DFT (PBE) predicts that the hafnium platinum germanide HfPtGe2 [No. 31] has a unit cell volume (8 atoms) of 146.3 Å³ and a volume per atom of 18.28 Å³.
r2SCAN+rVV10 predicts that 2H-TaSe2 [P63/mmc] has a unit-cell volume (6 atoms) of 134.8 Å³.
DFT (PBEsol) predicts that MgRh2B2 [I4/mmm] has a unit cell volume of 114.7 Å³ and a number of atoms in the cell of 10.
RPBE gives the magnesium zinc oxide MgZnO2 [No. 156] a conventional cell volume of 51.13 Å³ and a number of formula units Z of 1.
HSE12 predicts that ordered Pt5Si0.5Ge0.5 [No. 2] has a unit cell volume (12 atoms) of 181.9 Å³ and a volume per atom of 15.16 Å³.
PET-OMat-S (machine-learned potential) gives HgCr2O4 [I41/amd] (remark: doubtful) a cell volume (28 atoms) of 346.2 Å³.
DFT (PBE) gives intermetallic Sr3Al2Sn2 [No. 71] a cell volume V of 450.1 Å³, a number of formula units Z of 2 and a volume per atom of 32.15 Å³.
r2SCAN meta-GGA predicts that ZnIn5Al3SnN10 [No. 1] has a unit cell volume (Z = 1) of 268.2 Å³.
r2SCAN meta-GGA predicts that intermetallic Ni5Pd [No. 59] has a volume of the conventional unit cell (Z = 2) of 136.2 Å³.
r2SCAN+U predicts that Ba4Mn3O9 [Imm2] has a cell volume (Z = 2) of 475.8 Å³.
DFT (PBEsol) gives intermetallic Nb5Co2 [No. 139] a unit cell volume (14 atoms) of 215.9 Å³ and a volume per atom of 15.42 Å³.
r2SCAN+rVV10 gives Co3CuSe4S4 [No. 12] a unit cell volume of 401.4 Å³, a number of atoms in the cell of 24 and a volume per atom of 16.73 Å³.
PET-OMat-S (machine-learned potential) predicts that the barium platinum tin silicide BaPtSn2Si [No. 107] has a cell volume V (Z = 2) of 249.1 Å³.
r2SCAN meta-GGA predicts that the lithium nickel nitride LiNiN [No. 26] has a unit cell volume (6 atoms) of 76.44 Å³.
MACE-MPA-0 (machine-learned potential) predicts that ordered CuS0.5Se0.5 [No. 156] has a unit cell volume (12 atoms) of 223.8 Å³.
PET-MAD-S 1.6+D3(BJ) (machine-learned potential) predicts that the gold copper fluoride AuCuF6 [No. 148] has a conventional cell volume (hexagonal axes, Z = 3) of 314.6 Å³.
r2SCAN meta-GGA predicts that CdSnPAs [No. 24] has a cell volume V (Z = 4) of 430.1 Å³ and a volume per atom of 26.88 Å³.
r2SCAN+rVV10 predicts that Cs2Sn2IBr5 [No. 127] has a volume of the conventional unit cell (20 atoms) of 781.4 Å³.
r2SCAN meta-GGA gives intermetallic Mg2Pd5Zn3 [No. 123] a unit-cell volume of 146.1 Å³, a number of formula units Z of 1 and a volume per atom of 14.61 Å³.
r2SCAN meta-GGA predicts that the hafnium aluminum boride Hf3AlB4 [No. 187] has a conventional cell volume of 99.04 Å³, a number of formula units Z of 1 and a volume per atom of 12.38 Å³.
HSEsol predicts that the potassium mercury sulfide K2Hg6S7 [No. 113] has a cell volume (30 atoms) of 816.9 Å³ and a volume per atom of 27.23 Å³.
DFT (PBEsol) predicts that Rb6OTe2 [No. 225] has a cell volume V (36 atoms) of 1315 Å³ and a volume per atom of 36.52 Å³.
PET-OMat-S (machine-learned potential) gives the yttrium ruthenium antimonide Y3Ru4Sb [No. 12] a unit-cell volume (16 atoms) of 300.6 Å³.
PBEsol+U gives the gold chromium oxide Au2CrO2 [No. 164] a cell volume (Z = 1) of 64.61 Å³.
r2SCAN+rVV10 gives the hafnium tin sulfide Hf3SnS8 [No. 164] a volume of the conventional unit cell (12 atoms) of 270.6 Å³.
r2SCAN meta-GGA gives Bi2Ir2O7 [Fd-3m] a unit cell volume (88 atoms) of 1112 Å³.
PET-OMAD-S (machine-learned potential) predicts that intermetallic Sc3Rh2Au [No. 164] has a cell volume V of 102.2 Å³ and a number of formula units Z of 1.
DFT (PBE) predicts that the cesium gold bromide Cs4Au3Br [No. 229] has a volume of the unit cell of 673.1 Å³ and a number of atoms in the cell of 16.
HSE06 hybrid DFT gives the hafnium titanium nitride Hf2TiN3 [No. 139] a cell volume V (Z = 2) of 131.6 Å³.
r2SCAN+rVV10 gives C16H14FeN6S4 [No. 2] a unit cell volume of 482.6 Å³ and a number of formula units Z of 1.
r2SCAN meta-GGA predicts that K [Im-3m] has a unit cell volume of 152.8 Å³ and a number of atoms in the cell of 2.
r2SCAN meta-GGA gives intermetallic Pd2Al [No. 62] a unit cell volume (Z = 4) of 172.0 Å³.